Within r2SCAN+U, Sr3Cr2O8 (No. 5) is found to have a mean Bader charge (Sr) of 1.66 e, a mean Bader charge (Cr) of 2.08 e and a mean Bader charge (O) of -1.14 e.